DFT results

CrSi2-type vanadium digermanide (VGe2) | PBEsol+DMFT | Sommerfeld parameter γ 8.019 mJ/(mol K²)
ScTiIr (P-62m), (10-10) surface, 3.8 Å film | PBEsol+DMFT | Sommerfeld parameter γ 11.100 mJ/(mol K²)
MnFe₂ (I4₁/amd) | r2SCAN | hull distance 101 meV atom⁻¹ | cohesive energy 4.09 eV per atom | DOS at the Fermi level 0.35 per eV per atom | γ_band 2.52 mJ/(mol K²) | mass per unit volume 7.19 g cm⁻³
Y₂Cr₂C₃ (C2/m) | PBEsol+DMFT | Sommerfeld parameter γ 13.293 mJ/(mol K²)
CaCo2Ga3 (Cmcm) | r2SCAN | S_vib(50 K) 16.2 J/(mol K) | S_vib(100 K) 61.8 J/(mol K) | S_vib(200 K) 141.0 J/(mol K) | S_vib(298 K) 195.6 J/(mol K) | S_vib(600 K) 297.0 J/(mol K) | S_vib(1000 K) 372.6 J/(mol K)
NiPdIn₂ (P4/mmm) | r2SCAN | hull distance 67 meV atom⁻¹ | cohesive energy 3.72 eV per atom | DOS at the Fermi level 0.36 per eV per atom | γ_band 3.44 mJ/(mol K²) | mass per unit volume 10.07 g cm⁻³
β-HfMo2O8 (C2/c) | r2SCAN, quasi-harmonic to first order, at constant pressure, with the electrons' part, if any | r2SCAN-calculated heat capacity Cp at 300 K 200 J/(mol K)
Hf₂Ni₅Cu₂ (C2/m) | r2SCAN | hull distance 40 meV atom⁻¹ | cohesive energy 5.23 eV per atom | DOS at the Fermi level 0.55 per eV per atom | γ_band 11.61 mJ/(mol K²) | mass per unit volume 11.27 g cm⁻³ | SOC-corrected formation energy -0.364 eV per atom
VTaGe₄ (C2/m) | PBEsol+DMFT | Sommerfeld parameter γ 5.814 mJ/(mol K²)
Na₃Np₃SnS₈ (R3̄m) | r2SCAN | hull distance 41 meV atom⁻¹ | cohesive energy 4.51 eV per atom | DOS at the Fermi level 0.31 per eV per atom | γ_band 11.1 mJ/(mol K²) | mass per unit volume 5.13 g cm⁻³ | SOC-corrected formation energy -1.593 eV per atom
PdPtBi₆ (C2/m) | r2SCAN+rVV10 | hull distance 45 meV atom⁻¹ | cohesive energy 3.37 eV per atom | DOS at the Fermi level 0.51 per eV per atom | γ_band 9.60 mJ/(mol K²) | mass per unit volume 10.84 g cm⁻³ | SOC-corrected formation energy -0.089 eV per atom
BiMgTiO₅ (P2₁/c) | r2SCAN | hull distance 129 meV atom⁻¹ | cohesive energy 5.17 eV per atom | DOS at the Fermi level 0.17 per eV per atom | γ_band 3.12 mJ/(mol K²) | mass per unit volume 5.42 g cm⁻³ | SOC-corrected formation energy -2.249 eV per atom
Ti5Al3 (I4/mcm), on the lattice of Zr5Al3 | PBEsol+DMFT | Sommerfeld parameter γ 56.584 mJ/(mol K²)
RhPt₂Zn₅ (I4/mmm) | r2SCAN | hull distance 34 meV atom⁻¹ | cohesive energy 3.50 eV per atom | DOS at the Fermi level 0.24 per eV per atom | γ_band 4.56 mJ/(mol K²) | mass per unit volume 12.23 g cm⁻³ | SOC-corrected formation energy -0.467 eV per atom
lithium rhodanide (LiSCN) (Pnma) | r2SCAN+rVV10 | S_vib(50 K) 6.8 J/(mol K) | S_vib(100 K) 25.2 J/(mol K) | S_vib(200 K) 60.8 J/(mol K) | S_vib(298 K) 88.4 J/(mol K) | S_vib(600 K) 145.2 J/(mol K) | S_vib(1000 K) 191.6 J/(mol K)
CaCd₂Sb₂ (C2/m) | PBEsol | α_V/3 (300 K) 14.49 ppm/°C | mode-averaged Grüneisen parameter at T = 300 K 1.347 | heat capacity C_p at 300 K 123.80 J/(mol K) | entropy (298.15 K) 228.85 J/(mol K)
NaCuTiS3 (Pnma) | r2SCAN, harmonic, at constant volume | lattice specific heat at 298 K in the harmonic approximation (r2SCAN) 136.8 J/(mol K)
AlWO4 (C2/m) | r2SCAN+U | heat capacity at 50 K and constant volume 7.8 J/(mol K) | heat capacity at 100 K and constant volume 28.2 J/(mol K) | heat capacity at 200 K and constant volume 73.8 J/(mol K) | heat capacity at 298 K and constant volume 102.0 J/(mol K) | heat capacity at 600 K and constant volume 134.4 J/(mol K) | heat capacity at 1000 K and constant volume 144.0 J/(mol K)
Ag₄Au₅Ge (P4/mmm) | r2SCAN | hull distance 63 meV atom⁻¹ | cohesive energy 3.25 eV per atom | DOS at the Fermi level 0.27 per eV per atom | γ_band 6.3 mJ/(mol K²) | mass per unit volume 14.11 g cm⁻³ | SOC-corrected formation energy 0.001 eV per atom
rhombohedral LaCuO₃ | PBEsol+DMFT | Sommerfeld parameter γ 3.665 mJ/(mol K²)
Cr₂Rh₃Cu (P4/mmm) | PBEsol+DMFT | Sommerfeld parameter γ 19.914 mJ/(mol K²)
ammonium lithium monofluorophosphate (NH4LiPO3F) (P2₁/c) | r2SCAN+rVV10 | heat capacity at 50 K and constant volume 23 J/(mol K) | heat capacity at 100 K and constant volume 56 J/(mol K) | heat capacity at 200 K and constant volume 108 J/(mol K) | heat capacity at 298 K and constant volume 140 J/(mol K) | heat capacity at 600 K and constant volume 191 J/(mol K) | heat capacity at 1000 K and constant volume 224 J/(mol K)
perovskite sodium magnesium hydride (NaMgH3) | r2SCAN | S_vib(50 K) 4.0 J/(mol K) | S_vib(100 K) 18.0 J/(mol K) | S_vib(200 K) 46.5 J/(mol K) | S_vib(298 K) 70.5 J/(mol K) | S_vib(600 K) 129.5 J/(mol K) | S_vib(1000 K) 184.5 J/(mol K)
Hf₄MnIr₂ (R3̄m) | r2SCAN | hull distance 58 meV atom⁻¹ | cohesive energy 6.79 eV per atom | DOS at the Fermi level 0.56 per eV per atom | γ_band 9.17 mJ/(mol K²) | mass per unit volume 14.66 g cm⁻³ | SOC-corrected formation energy -0.671 eV per atom
chromium heminitride (Cr2N) (I4₁/amd) | PBEsol+DMFT | Sommerfeld parameter γ 13.875 mJ/(mol K²)
Ti₂Ni₂SnSb (I4̄2d) | r2SCAN | heat capacity at 50 K and constant volume 30.6 J/(mol K) | heat capacity at 100 K and constant volume 85.8 J/(mol K) | heat capacity at 200 K and constant volume 127.8 J/(mol K) | heat capacity at 298 K and constant volume 139.2 J/(mol K) | heat capacity at 600 K and constant volume 147.0 J/(mol K) | heat capacity at 1000 K and constant volume 148.8 J/(mol K)
Ta₃Nb₂Pt (Cmmm) | PBEsol+DMFT | Sommerfeld parameter γ 11.028 mJ/(mol K²)
Ti₂V₃Ru (P6₃/mmc) | r2SCAN | hull distance 32 meV atom⁻¹ | cohesive energy 5.21 eV per atom | DOS at the Fermi level 0.51 per eV per atom | γ_band 7.20 mJ/(mol K²) | mass per unit volume 6.56 g cm⁻³
Nb2V3Fe (P63/mmc) | r2SCAN | hull distance 0.0 meV atom⁻¹ | cohesive energy 5.33 eV per atom | DOS at the Fermi level 0.74 per eV per atom | γ_band 10.50 mJ/(mol K²) | mass per unit volume 7.46 g cm⁻³
Hf₂NbAl (Cmcm), uniaxial [001] strain of -3% | PBEsol+DMFT | Sommerfeld parameter γ 6.268 mJ/(mol K²)
YbAg₂ (Imma) | r2SCAN | hull distance 0.0 meV atom⁻¹ | cohesive energy 2.89 eV per atom | DOS at the Fermi level 0.57 per eV per atom | γ_band 4.05 mJ/(mol K²) | mass per unit volume 9.67 g cm⁻³ | SOC-corrected formation energy -0.306 eV per atom
MgSnP₂ (I4̄2d) | PBEsol | α_V/3 (300 K) 3.242 ppm/°C | mode-averaged Grüneisen parameter at T = 300 K 0.397 | heat capacity C_p at 300 K 88.92 J/(mol K) | entropy (298.15 K) 115.76 J/(mol K)